Simulation summary

DFT-LDA run on KMoO₂F (P3₁21) finished: net magnetic moment = 0.00 μB per atom
r2SCAN+U+rVV10 run on ScVO2Cl2 (Pmm2) finished: net magnetic moment = 0.00 μB per atom
r2SCAN meta-GGA run on Fe₂Ni₇ (P-31m) finished: net magnetic moment = 1.19 μB per atom
r2SCAN meta-GGA run on Co₃CuAg₄ (P4/mmm) finished: net magnetic moment = 0.74 μB per atom
DFT (PBEsol) run on ZnCo₂CrO₆ (R3), in the unit cell of ZnMn₂CrO₆ finished: net magnetic moment = 0.20 μB per atom
r2SCAN meta-GGA run on Sc4AuC2Bi (P-6m2) finished: net magnetic moment = 0.09 μB per atom
DFT-LDA run on Sr2FePbO6 (I4/m) (remark: not the ground state) finished: net magnetic moment = 0.31 μB per atom
r2SCAN+U+rVV10 run on VBr₃ (C2/c) finished: net magnetic moment = 0.00 μB per atom
r2SCAN meta-GGA run on Na₂GeSeS₂ (Cmc2₁) finished: net magnetic moment = 0.00 μB per atom
r2SCAN meta-GGA run on RbOs2O6 (Fd-3m) finished: net magnetic moment = 0.00 μB per atom
r2SCAN meta-GGA run on V₆Ge₂P (P-62m) finished: net magnetic moment = 0.15 μB per atom
r2SCAN0 run on Ca₃NiMnO₆ (R-3c) (remark: not the ground state) finished: net magnetic moment = 0.45 μB per atom
r2SCAN+U+rVV10 run on MoF5 (C2/m) finished: net magnetic moment = 0.00 μB per atom
r2SCAN+rVV10 run on Ba2LaMnTe5 (Cmc21) finished: net magnetic moment = 0.00 μB per atom
r2SCAN+U+rVV10 run on Tl₃MnIn₃Br₈ (R-3m) finished: net magnetic moment = 0.00 μB per atom
r2SCAN meta-GGA run on Zr2Ti3Cu2 (R3m) finished: net magnetic moment = 0.00 μB per atom